Computed values

formula & symmetry & theory & spin polarisation of current [%] \\
\hline
RbCu$_{2}$SnF$_{8}$ & #2 & r2SCAN+U & -100 \\
BaEuZn$_{2}$O$_{2}$Se$_{2}$ & #156 & DFT (r2SCAN) & 4 \\